We ran r2SCAN on La₅Ir₃ (P4/ncc) and found that its states at the Fermi level per eV per atom of its element (La 5d) is 0.87, its states at the Fermi level per eV per atom of its element (La 4f) is 0.089 and its states at the Fermi level per eV per atom of its element (Ir 5d) is 0.25.
When Ba2AcRhO6 (C2/m) is calculated with r2SCAN, the states at the Fermi level per eV per atom of its element (Ba 5d) is 0.057, the states at the Fermi level per eV per atom of its element (Rh 4d) is 1.62, the states at the Fermi level per eV per atom of its element (Ac 6d) is 0.088, the states at the Fermi level per eV per atom of its element (Ac 5f) is 0.045 and the states at the Fermi level per eV per atom of its element (O 2p) is 0.20.
We ran r2SCAN on L12 ZrRh₃ and found that its states at the Fermi level per eV per atom of its element (Zr 4d) is 0.65 and its states at the Fermi level per eV per atom of its element (Rh 4d) is 0.65.
When SrMg2Zn2 (C2/m) is calculated with r2SCAN, the states at the Fermi level per eV per atom of its element (Sr 4d) is 1.02 and the states at the Fermi level per eV per atom of its element (Zn 3d) is 0.006.
When Zr₃Au₂Zn₇ (R3̄m) is calculated with r2SCAN, the states at the Fermi level per eV per atom of its element (Zr 4d) is 1.25, the states at the Fermi level per eV per atom of its element (Au 5d) is 0.086 and the states at the Fermi level per eV per atom of its element (Zn 3d) is 0.014.
We ran r2SCAN on Ni₃ZnC (Pm3̄m) and found that its states at the Fermi level per eV per atom of its element (Ni 3d) is 1.09, its states at the Fermi level per eV per atom of its element (Zn 3d) is 0.004 and its states at the Fermi level per eV per atom of its element (C 2p) is 0.61.
We ran r2SCAN on IrPtB (Fdd2) and found that its states at the Fermi level per eV per atom of its element (Ir 5d) is 0.54, its states at the Fermi level per eV per atom of its element (Pt 5d) is 0.47 and its states at the Fermi level per eV per atom of its element (B 2p) is 0.081.
When Hf₄C₂As (Cmcm) is calculated with r2SCAN, the states at the Fermi level per eV per atom of its element (Hf 5d) is 0.38, the states at the Fermi level per eV per atom of its element (C 2p) is 0.055, the states at the Fermi level per eV per atom of its element (As 4s) is 0.006 and the states at the Fermi level per eV per atom of its element (As 4p) is 0.033.
When KLiRu2O8 (C2/m) is calculated with r2SCAN, the states at the Fermi level per eV per atom of its element (Ru 4d) is 1.31 and the states at the Fermi level per eV per atom of its element (O 2p) is 0.54.
When Sc₁₂CuIn₃ (P4/mmm) is calculated with r2SCAN, the states at the Fermi level per eV per atom of its element (Sc 3d) is 0.83, the states at the Fermi level per eV per atom of its element (Cu 3d) is 0.13, the states at the Fermi level per eV per atom of its element (In 5s) is 0.005 and the states at the Fermi level per eV per atom of its element (In 5p) is 0.18.
We ran r2SCAN on CuSc₆Se₅ (C2/m) and found that its states at the Fermi level per eV per atom of its element (Cu 3d) is 0.092, its states at the Fermi level per eV per atom of its element (Sc 3d) is 0.45 and its states at the Fermi level per eV per atom of its element (Se 4p) is 0.041.
We ran r2SCAN+rVV10 on antiperovskite La3AlN (Pm-3m) and found that its states at the Fermi level per eV per atom of its element (La 5d) is 0.58, its states at the Fermi level per eV per atom of its element (La 4f) is 0.056, its states at the Fermi level per eV per atom of its element (Al 3p) is 0.24 and its states at the Fermi level per eV per atom of its element (N 2p) is 0.033.